First-principles data

PET-OMat-S (machine-learned potential) predicts that Ru2RhNiAl4 in Cmmm, #65 has a unit-cell volume of 211.8 Å³ and a number of atoms in the cell of 16.

RPBE gives gamma-Ni a unit cell volume (4 atoms) of 44.93 Å³.